DFT results

## Ti3Se2 (I4/mmm)
HISS results
mean density of states in a window of roughly ±0.4 eV centred on E_F: 0.362 states/eV per atom